DFT results

At the r2SCAN level, V5S6 (space group P-31c) (calculated at 300 K) shows a grain-interior phonon thermal conductivity parallel to a at 100 nm grain size of 5.2 W/(m·K), a κL along b in a single 100 nm grain of 5.2 W/(m·K) and a c-axis lattice thermal conductivity of a single 100 nm grain of 7.3 W/(m·K).
According to LDA, a (110)-oriented surface of α-PbO2-type SnO2 (space group Pbcn) (thickness t = 3.7 Å) has an E_vac − E_CBM of 6.45 eV. Experiment gives SnO2 (P42/mnm) a surface electron affinity of 4.8 eV.
According to r2SCAN+U, Cs2CuAuF8 (space group Immm) has a n(Cs 5p) per atom summed over filled states of 6.0, an occupied Cs 5p band centre relative to the VBM of -4.79 eV, a n(Cu 3d) per atom summed over filled states of 8.9, an occupied Cu 3d band centre relative to the VBM of -3.83 eV, a n(Au 5d) per atom summed over filled states of 8.6 and an occupied Au 5d band centre relative to the VBM of -2.50 eV.
At the r2SCAN+U level, MgFeRhO4 (space group P4122) shows a n(Fe 3d) per atom summed over filled states of 5.7, an occupied Fe 3d band centre relative to the VBM of -6.42 eV, a n(Rh 4d) per atom summed over filled states of 7.3, an occupied Rh 4d band centre relative to the VBM of -2.42 eV, a n(O 2p) per atom summed over filled states of 5.1 and an occupied O 2p band centre relative to the VBM of -4.20 eV.
According to r2SCAN+rVV10, BiCuP2Se6 (space group R-3) has a ΔE_hull of 6 meV atom⁻¹, a cohesive energy of the solid of 3.22 eV per atom, a crystal density of 5.33 g/cm³ and a formation energy with SOC of -0.195 eV per atom.
According to r2SCAN, TlBa2Cu2CmO7 (space group Pmm2) has a conduction-band effective mass of 1.00 mₑ.
According to r2SCAN, Li2CdPbO4 (space group Imma) (Imma ordered phase, 62% dissimilar pairs) has a density of states N(E) averaged over approximately EF ± 0.4 eV of 0.340 states/eV per atom and a total energy with respect to the P2/m-ordered phase of 103.3 meV atom⁻¹.
According to PBEsol+U, Sc2Ni2GeSi (space group P-6m2) (at the lattice parameters of Nd2Ni2GeSi) has a theoretical E_gap of 0.00 eV.
At the r2SCAN level, Hf3CPN (space group P-3m1) shows an average Bader volume per Hf atom of 11.9 Å³, an average Bader volume per C atom of 14.2 Å³, an average Bader volume per P atom of 20.7 Å³ and an average Bader volume per N atom of 12.8 Å³.
At the HSEsol level, half-Heusler ErPtBi (biaxially strained by +1% in the (001) plane) shows a theoretical E_gap of 0.00 eV.
According to HSE06, intrinsic part, bands filled at 300 K, MoIrGa (space group F-43m) has an intrinsic spin Hall conductivity calculated with HSE06 of 93 ħ/e S/cm and a HSE06 intrinsic SHC for a spin current polarized along its flow direction of 0 ħ/e S/cm.
At the PBEsol level, ordered ZnSe0.5Te0.5 (space group P3m1) shows a minimum optical phonon frequency ω_min at the Γ point (imaginary modes negative) of 34.74 cm^-1.
According to PET-OMat-S (machine-learned potential), Mg3Cu4Ga (space group I4/mmm) has a C44 of 60.85 GPa, a Voigt-Reuss-Hill Poisson ratio ν_VRH of 0.304, a longitudinal wave velocity of the polycrystalline aggregate of 4.739 km s⁻¹, a polycrystalline transverse sound velocity of 2.515 km s⁻¹ and an elastic Debye temperature θD of 340.7 K.
At the r2SCAN+rVV10 level, K3BAs2 (space group C2/c) shows a hole mass along an axis tilted 10° from [10−1] of 0.84 mₑ, a b-axis hole mass mh,b of 1.5 mₑ and a hole mass along an axis tilted 12° from [101] of 2.2 mₑ.
At the r2SCAN+U level, CeB2O4F (space group Pbca) shows a magnetization M of 0.12 μB/atom.
At the r2SCAN+DMFT at 600 K with a fixed double counting level, ScFe4Al8 (space group I4/mmm) shows a percentage of magnetic-ion-derived states at the poorer edge of the DMFT gap Eg, reported as 0 if Eg is zero or set by a wide band of 0.00 %.